Calculated properties

Calculations on Li on Sr's site in Sr2YSbO6 (space group P21/c) (in the growth that favours it most) with r2SCAN with HSE06 band edges yield a defect formation energy at mid-gap of 0.52 eV.